DFT results

compound & space group & case & functional & remark & result \\
\hline
SrCuTeF & P4/nmm & - & r2SCAN with HSE06 band edges & - & p-type doping limit above the VBM -0.83 eV; E$_{C}$ − E$_{F}$ at the n-type dopability limit 1.99 eV \\
MgTiZn4 & Pmmm & - & DFT-r2SCAN & - & zz component of the Mg electric-field-gradient tensor in its principal axis system -0.72 ×10²¹ V/m²; electric field gradient asymmetry η at the magnesium nucleus 0.78; Mg quadrupolar coupling magnitude 3.47 MHz; highest ν$_{NQR}$(Mg) 0.953 MHz; zz component of the Ti electric-field-gradient tensor in its principal axis system -4.09 ×10²¹ V/m²; electric field gradient asymmetry η at the titanium nucleus 0.02 \\
HfZrAg & I4mm & - & DFT-r2SCAN & - & bulk modulus 114 GPa \\
KZnSbBr$_{2}$Cl$_{4}$ & C2 & - & DFT-r2SCAN & - & formation energy -1.32 eV per atom \\
Sr$_{3}$Ti$_{2}$O$_{5}$F$_{4}$ & I4/mmm & - & DFT-r2SCAN & - & slope of E$_{g}$ versus pressure 17.1 meV/GPa; calculated band-gap deformation potential dE_g/d ln V -1.94 eV; calculated slope of the minimum direct gap vs. ln(V/V$_{0}$) -1.63 eV; bulk modulus (K) 113 GPa \\
Ru$_{2}$O$_{3}$F$_{3}$ & R-3 & - & DFT-r2SCAN & - & mean Bader effective charge Q$_{B}$ of Ru 2.12 e; mean Bader effective charge Q$_{B}$ of O -0.76 e; mean Bader effective charge Q$_{B}$ of F -0.66 e \\
Ti$_{3}$Nb$_{3}$Au$_{2}$ & R32 & - & DFT-r2SCAN & - & worst-axis resistivity scaling figure of merit ρ$_{0}$ × λ 27.2 ×10⁻¹⁶ Ω m² \\
Ti$_{4}$CrPd$_{3}$ & P4/mmm & - & DFT-r2SCAN & - & interband ε$_{2}$ at 0.5 eV 105; interband ε$_{2}$ at 0.75 eV 70; interband ε$_{2}$ at 1 eV 39; interband ε$_{2}$ at 1.25 eV 31; interband ε$_{2}$ at 1.5 eV 24; interband ε$_{2}$ at 2 eV 18 \\
AmOCl & P4/nmm & - & DFT-r2SCAN & - & net spin moment 2.00 μB/atom \\
HfInSe & P4/nmm & - & MACE-MPA-0 (machine-learned potential) & - & V/N 21.9 A^3/atom \\
WOF$_{4}$ & I4 & F antisite on the O site & r2SCAN+rVV10 with HSE06 band edges & further charges may be stable; Its formation energy is below zero at every Fermi level, so either the crystal takes up this defect in bulk, or a competing phase that would limit it isn't listed & FWHM at 300 K of the luminescence from hole capture by a centre of charge 0 0.63 eV \\
Ag$_{2}$CdSiSe$_{4}$ & I-42m & Sb incorporated on the Cd sublattice, site fraction 1/4 & DFT-r2SCAN & - & length of lattice vector a 5.997 angstrom; lattice parameter c 11.64 angstrom; mean distance between the dopant and its 4 nearest neighbours 2.807 angstrom; volume change per atom 1.736 % \\